DFT results

compound  space group  theory  remark  total spin moment [μB/formula unit]
V2NbHfO8  No. 3  DFT (PBEsol)  another spin order may be lower  3.00
VMg8O9  No. 164  r²SCAN+U  -  0.00
Al3Rh2  No. 164  DFT (r2SCAN)  -  0.00
Al5CoMo  No. 123  optB86b-vdW  another spin order may be lower  0.69
Co4Be3Si  Im-3m  DFT (r2SCAN)  -  0.00
CuK3O2  No. 139  DFT (r2SCAN)  -  0.00
TlCuC2N2  No. 14  DFT (r2SCAN)  -  0.00
CuF3  No. 148  r²SCAN+rVV10  the magnetic order is undecided  2.0
calcium-intercalated graphite (CaC6)  -  r²SCAN+rVV10  -  0.00
AgKH2  No. 122  hybrid DFT (HSE06)  -  0.00
RuBr2Cl6  No. 2  r²SCAN+rVV10  the magnetic order is undecided  0.00
VIn2O5  No. 63  MVS  other calculations of this phase find no net moment  1.00
TiP  I41md  hybrid DFT (HSE06)  -  0.89
NpCo2Rb2S4  No. 12  DFT (r2SCAN)  -  1.00
AgMg4La5  No. 123  DFT (r2SCAN)  -  0.27
BaMnGe  P4/nmm  DFT (r2SCAN)  -  0.00
Sn3ScSbTe3  No. 221  r²SCAN+rVV10  -  0.42
AgRu2Ge  No. 38  DFT (r2SCAN)  the magnetic order is undecided  0.02
Li6Sr2Mg  P-3m1  DFT (r2SCAN)  -  0.00
In3NiO6  No. 2  r²SCAN+U  the magnetic order is undecided  1.0
NiBaSb  No. 187  r²SCAN+rVV10  the magnetic order is undecided  0.2
AgYBaTe3  No. 63  r²SCAN+rVV10  -  0.00
Ca5GeP2  No. 15  r²SCAN+rVV10  -  0.00
SnMnTl2Br6  No. 148  PBEsol+SOC  another spin order may be lower  5.00